Simulation summary

## N$_{4}$Sr$_{2}$Zn$_{2}$Zr (R$\bar{3}$m)
hybrid DFT (HSE06) results
calculated direct gap E$_{g}$^dir: 2.43 eV

## Th(SeO3)2 (C2/c)
DFT (r2SCAN) results
calculated direct gap E$_{g}$^dir: 5.13 eV

## AuCo$_{2}$NaO$_{4}$ (P$\bar{6}$m2)
r2SCAN+U results
calculated direct gap E$_{g}$^dir: 1.78 eV

## Na$_{3}$P (Fm$\bar{3}$m)
hybrid DFT (HSE06) results
calculated direct gap E$_{g}$^dir: 1.41 eV

## paraelectric SbSI (Pnma)
HSEsol results
calculated direct gap E$_{g}$^dir: 2.34 eV
bandgap calculated with spin–orbit coupling (SOC): 1.99 eV
theoretical density: 5.28 g/cm³
decomposition energy (negative if stable): -33 meV per atom
measured: smallest direct gap 1.88 eV (paraelectric, along c, 298 K, E parallel to c, absorption edge), optical gap 1.95 eV (paraelectric, 300 K, optical absorption edge), density 5.33 g/cm³ (308 K, X-ray)

## AgI$_{2}$NaO$_{6}$ (P2$_{1}$/c)
hybrid DFT (HSE06) results
calculated direct gap E$_{g}$^dir: 4.16 eV

## AgKS (Pnma)
HSEsol results
calculated direct gap E$_{g}$^dir: 3.21 eV
theoretical density: 3.16 g/cm³
decomposition energy (negative if stable): -24 meV per atom

## CsO$_{2}$Sc (R$\bar{3}$m)
hybrid DFT (HSE06) results
calculated direct gap E$_{g}$^dir: 4.08 eV

## I$_{3}$MoO (P4$_{2}$/mnm)
r2SCAN+rVV10 results
calculated direct gap E$_{g}$^dir: 0.36 eV

## C$_{6}$Cl$_{10}$N$_{4}$ (P$\bar{1}$)
r2SCAN+rVV10 results
calculated direct gap E$_{g}$^dir: 4.96 eV

## CoGaLa$_{2}$O$_{6}$ (R$\bar{3}$)
r2SCAN+U results
calculated direct gap E$_{g}$^dir: 2.42 eV

## Al$_{3}$Cl$_{13}$Cs$_{2}$Li$_{2}$ (P1)
hybrid DFT (HSE06) results
calculated direct gap E$_{g}$^dir: 6.49 eV